{"formula": "Dy6Ni13Zn4", "sg": "Im-3m", "xc": "PBE", "conventional cell volume (Z = 2) [Å³]": 713.0}